DFT results

Task: estimate the r2SCAN result for LaFe4P12 [Im-3].
Answer: first-neighbor distance r(Fe–P) 2.25 Å and first-neighbor distance r(La–P) 3.00 Å

Q: What does r²SCAN+rVV10 give for GaNiLa₂ [#123]?
A: The mean density of states in a window of roughly ±0.2 eV centred on EF is 0.727 states/eV per atom and the average Fermi velocity is 3.908 10⁵ m/s.

Q: What does HSE06 give for copper on the silicon site (Cu_Si) in CuY₃SiS₇ [#173] (remark: further charges may be stable)?
A: The (+/0) CTL above the VBM is 0.29 eV, the (+/0) CTL below the CBM is 2.46 eV, the (0/2-) CTL above the VBM is 0.94 eV, the (0/2-) CTL below the CBM is 1.81 eV, the (2-/3-) CTL above the VBM is 1.52 eV and the (2-/3-) CTL below the CBM is 1.23 eV.

Task: estimate the r2SCAN result for a-Hf₁₈.₅Sc₁₇.₈O₆₃.₇ (remark: a learned potential made the glass).
Answer: static dielectric constant 19.445

Q: What does r²SCAN+rVV10 give for a film of BaF₂(110) on SiO₂(100) [I-42d], fit 2?
A: The shortest distance across the interface is 1.58 Å.

Task: estimate the PBEsol result for PbMn₅ [#65].
Answer: density 10.50 g cm⁻³, average distance from each atom to its closest neighbor 2.435 Å, lattice constant a 3.830 Å, lattice parameter b 10.40 Å, unit-cell edge length c 3.828 Å and Pb-site bond length averaged over the 12 nearest neighbours 2.730 Å

Task: estimate the r²SCAN with spin–orbit coupling result for Y12MgCo6 [Im-3].
Answer: Y orbital moment for magnetization along the a axis -0.004 μB and Co orbital moment for magnetization along the a axis 0.046 μB

Task: estimate the r²SCAN+rVV10 result for Sr₈P₅F [#82].
Answer: electron DOS effective mass 0.41 m_0, NC (300 K) 6.7e+18 per cm³, splitting between the lowest and second-lowest conduction bands 0.64 eV, effective mass of holes 0.90 m_0, density of states effective mass of holes 1.6 m_0 and valence-band effective DOS at 300 K 5.2e+19 per cm³

Task: estimate the r2SCAN result for SrGaTaO5 [C2/c].
Answer: electron mass 11° off the c-axis 0.59 m_0, electron m* (∥ b) 1.0 m_0 and electron effective mass m* along a direction tilted 11° from the reciprocal axis a* 1.2 m_0

Q: What does r2SCAN give for AlInAs₂ [#33]?
A: The compression modulus is 66 GPa.

Task: estimate the r²SCAN+U result for CoNiAgF₆ [#15].
Answer: stiffness coefficient c46 -6.2 GPa

Q: What does r²SCAN+rVV10 give for C₁₀H₉F₂N₃O [#2]?
A: The electron DOS effective mass is 5.7 m_0, the NC (300 K) is 3.4e+20 per cm³, the splitting between the lowest and second-lowest conduction bands is 0.01 eV, the effective mass of holes is 19 m_0, the density of states effective mass of holes is 12 m_0 and the valence-band effective DOS at 300 K is 9.8e+20 per cm³.

Q: What does HSE06 give for oxygen on the fluorine site (O_F) in tetragonal MgF₂?
A: The PL band width W(300 K) for hole capture by the -1 state is 0.86 eV.

Task: estimate the G0W0@r²SCAN (with r²SCAN's spin-orbit coupling added) result for AlBiTeO₆ [#149].
Answer: theoretical smallest direct gap from G0W0 with spin-orbit coupling 4.02 eV and theoretical offset of the smallest direct gap above the band gap in G0W0 with SOC 0.04 eV

Q: What does PET-OMat-S (machine-learned potential) give for wurtzite-stannite CdCu₂SiSe₄?
A: The lowest zone-center optical phonon frequency (negative if imaginary) is 28.73 1/cm.

Task: estimate the r2SCAN result for AlHf₂Sc₂ [#63].
Answer: 3d orbital population per Sc atom (occupied states) 1.9, mean energy of the filled scandium 3d states measured from the Fermi level -1.05 eV, 5d orbital population per Hf atom (occupied states) 3.1, mean energy of the filled hafnium 5d states measured from the Fermi level -1.64 eV, 3p orbital population per Al atom (occupied states) 2.5 and mean energy of the filled aluminum 3p states measured from the Fermi level -2.40 eV

Task: estimate the r²SCAN with HSE06 band edges result for interstitial hydrogen (Hᵢ) in palmierite-type V₂Ba₃O₈ (remark: further charges may be stable).
Answer: (+/0) CTL above the VBM 4.08 eV, (+/0) CTL below the CBM 1.30 eV, (0/-) CTL above the VBM 4.48 eV and (0/-) CTL below the CBM 0.90 eV

Q: What does r2SCAN give for a dilute As impurity in CsCl-type RuSi (remark: it replaces Si; with a chemical potential of -1.3 eV for the replaced atom)?
A: The enthalpy of dissolution of the solute from its elemental form is 0.51 eV.

Task: estimate the r²SCAN with spin–orbit coupling result for BaBr2F8 [I-4].
Answer: valence-band spin splitting 8 meV and spin splitting ΔCB 3 meV

Q: What does HSE06 give for a neutral In vacancy (site 2 of 5) in In5Ga2P3As4 [Cm] (42-atom cell)?
A: The theoretical occupied-unoccupied gap is 0.000 eV, the net spin magnetic moment per cell is 1 μB and the largest on-site spin moment is 0.080 μB.

Q: What does r2SCAN give for Yb₄Ba₃O₉ [#146]?
A: The saturation magnetization is 0.18 T.

Task: estimate the r2SCAN result for Sn₂AuAg [#160].
Answer: ε1 at 633 nm -25 and Im(ε) at 633 nm 16

Task: estimate the r²SCAN with HSE06 band edges result for O on N's site in BeCN2 [I-42d] (in equilibrium with the phases into which the crystal would decompose) (remark: further charges may be stable).
Answer: formation energy in the +1 charge state with the Fermi level at the valence band maximum 0.25 eV, formation energy in the 0 charge state with the Fermi level at the valence band maximum 3.47 eV and formation energy in the -1 charge state with the Fermi level at the valence band maximum 6.27 eV

Task: estimate the r2SCAN result for ZnSc₃C [#74].
Answer: reflection dip wavelength λ_dip 650 nm and reflectivity at the dip 41 %

Task: estimate the r²SCAN+rVV10 result for Er₂SiAt₂ [#164].
Answer: cell volume per atom 32.8 Å3/atom

Task: estimate the SOGGA result for an Al₄Ni₂IrRu(11-20) slab [#166] (film 10.4 angstroms in thickness) (remark: doubtful).
Answer: mean density of states in a window of roughly ±0.2 eV centred on EF 0.452 states/eV per atom

Task: estimate the r²SCAN with HSE06 band edges result for nickel on the magnesium site (Ni_Mg) in CuMgP [#62] (at the allowed chemical potentials that minimize its formation energy) (remark: further charges may be stable).
Answer: formation energy in the 0 charge state with the Fermi level at the valence band maximum 1.35 eV, formation energy in the -1 charge state with the Fermi level at the valence band maximum 1.49 eV and formation energy in the -2 charge state with the Fermi level at the valence band maximum 2.00 eV

Q: What does r2SCAN give for TiNbCu4 [Immm]?
A: The electron-phonon resistivity at 300 K is 21.0 μΩ·cm.

Task: estimate the r2SCAN result for a Mo₂Ho₂C₃(31-1) slab [#12].
Answer: work function 3.54 eV

Q: What does PET-OMat-S (machine-learned potential) give for Nb₂HfN [#129]?
A: The cell volume per atom is 15.3 Å3/atom.

Q: What does r2SCAN give for Heusler SnZrCo₂?
A: The modulus of rigidity (G) is 88 GPa and the tensile modulus is 222 GPa.

Task: estimate the r²SCAN+U result for Ta₂CrO₅N [#4].
Answer: electron DOS effective mass 1.9 m_0, NC (300 K) 6.4e+19 per cm³, energy separation to the next conduction band of the same spin 0.48 eV, effective mass of holes 4.2 m_0, density of states effective mass of holes 7.5 m_0 and valence-band effective DOS at 300 K 5.2e+20 per cm³